First-principles data

We ran DFT (r2SCAN) on K7AgO4 (Imm2) and found that its mass density is 2.595 g/cm³, its average nearest-neighbor distance ⟨d<sub>NN</sub>⟩ is 2.484 Å, its unit cell dimension a is 8.093 Å, its lattice constant b is 8.654 Å, its lattice constant c is 8.144 Å and its mean distance between the silver site and the 3 closest atoms is 2.361 Å.

When Ti<sub>4</sub>RuOs<sub>3</sub> (P4/mmm, tetragonal) is calculated with DFT (r2SCAN), the mass density is 12.30 g/cm³, the energy above the lowest-energy combination of other phases is 0 meV atom⁻¹, the E<sub>coh</sub> per atom is 6.99 eV/atom and the total density of states (TDOS) at E<sub>F</sub> is 0.19 per eV per atom.

We ran DFT (r2SCAN) on Pt<sub>3</sub>InC (Pm-3m, cubic) and found that its mass density is 15.70 g/cm³, its average nearest-neighbor distance ⟨d<sub>NN</sub>⟩ is 2.286 Å, its unit cell dimension a is 4.223 Å and its mean distance between the platinum site and the 2 closest atoms is 2.112 Å.

As measured, Fe2O(PO4) (α, Pnma) has a density of 4.039 g/cm³ (single crystal). We ran r²SCAN+U on Fe<sub>2</sub>O(PO<sub>4</sub>) (P4<sub>1</sub>22, tetragonal) and found that its mass density is 4.10 g/cm³ and its energy above the lowest-energy combination of other phases is 4 meV atom⁻¹.

We ran r²SCAN+rVV10 on Hf<sub>20.2</sub>Nb<sub>7.5</sub>Sc<sub>3.3</sub>Zr<sub>1.6</sub>O<sub>67.4</sub> glass (remark: a learned potential made the glass) and found that its ρ is 7.48 g/cm³.

We ran DFT-PBEsol on HfSn (P2<sub>1</sub>3, cubic) and found that its mass density is 11.26 g/cm³, its energy above the lowest-energy combination of other phases is 103 meV atom⁻¹ and its total density of states (TDOS) at E<sub>F</sub> is 0.89 per eV per atom.

When MgSc<sub>2</sub>ZrO<sub>6</sub> (R3, rhombohedral) is calculated with DFT (r2SCAN), the mass density is 4.30 g/cm³, the energy above the lowest-energy combination of other phases is 52 meV atom⁻¹ and the E<sub>coh</sub> per atom is 6.84 eV/atom.

We ran a learned potential on Si<sub>21.4</sub>La<sub>7.5</sub>Y<sub>6.8</sub>O<sub>64.3</sub> glass and found that its ρ is 3.770 g/cm³, its number density is 69.328 atoms/nm³ and its average cation CN is 5.137.

We ran r²SCAN+rVV10 on Mo3Te4 (R-3) and found that its mass density is 7.40 g/cm³, its E<sub>coh</sub> per atom is 4.29 eV/atom and its total density of states (TDOS) at E<sub>F</sub> is 0.37 per eV per atom.

We ran DFT (r2SCAN) on Y<sub>2</sub>BiN<sub>2</sub> (I4/mmm, tetragonal) and found that its mass density is 6.132 g/cm³, its average nearest-neighbor distance ⟨d<sub>NN</sub>⟩ is 2.543 Å, its unit cell dimension a is 3.932 Å, its lattice constant c is 14.53 Å and its mean distance between the nitrogen site and the 4 closest atoms is 2.230 Å.

We ran r²SCAN+rVV10 on Zr<sub>20.8</sub>Al<sub>15.1</sub>O<sub>64.2</sub> glass (remark: a learned potential made the glass) and found that its ρ is 4.63 g/cm³.

When half-Heusler ScNiSb (F-43m) is calculated with DFT (r2SCAN), the mass density is 6.67 g/cm³, the energy above the lowest-energy combination of other phases is -239 meV atom⁻¹ and the E<sub>coh</sub> per atom is 4.73 eV/atom.